Task: estimate the r2SCAN result for orthorhombic Al₂LaNi in Cmcm.
Answer: interband contribution to ε_2 at 3 eV 12 and interband contribution to ε_2 at 5 eV 8.4

Q: What does r²SCAN+rVV10 with HSE06 band edges give for Y on La's site in rock-salt LaP in Fm-3m (in the growth that favours it most)?
A: The ΔH_f (E_F = E_VBM + E_g/2) is 0.21 eV.

Task: estimate the r2SCAN result for orthorhombic Cd₂SeTe₂Zn in Cmc2₁.
Answer: incompressibility 47 GPa

Q: What does r2SCAN give for orthorhombic CuScSi₂ in Cmcm?
A: The C_abs/V of a small sphere in water (400–700 nm) is 14 μm²/μm³ and the C_abs/V of a small sphere in water (700–1350 nm) is 4.3 μm²/μm³.

Q: What does r²SCAN+SOC give for hole carriers in tetragonal ordered ZnSn₀.₅Ge₀.₅N₂ in I4̄ (remark: The undoped crystal's own electrons and holes change the coefficient by 10 μV/K or more up to 10¹⁸ per cm³ at 900 K, and the second set's often at heavier doping and lower temperature too. Those values hang on the gap, and on giving electrons and holes the same relaxation time. r2SCAN usually makes a gap too narrow. HSE06 gives these bands a gap of 2.03 eV)?
A: The S (300 K, doping 1e+18 cm⁻³) is 663 μV K⁻¹, the S (300 K, doping 1e+19 cm⁻³) is 465 μV K⁻¹, the S (300 K, doping 1e+20 cm⁻³) is 270 μV K⁻¹ and the S (300 K, doping 1e+21 cm⁻³) is 101 μV K⁻¹.

Task: estimate the PET-OMat-S (machine-learned potential) result for tetragonal CuNi₂W in I4̄m2.
Answer: incompressibility 220 GPa

Q: What does r2SCAN give for monoclinic C₂HfN₂TaZr₂ in C2/m?
A: The enthalpy of formation is -1.41 eV/atom.

Task: estimate the r²SCAN+rVV10 result for NiAl31Bi16Sb16 in C2.
Answer: enthalpy of formation -0.08 eV/atom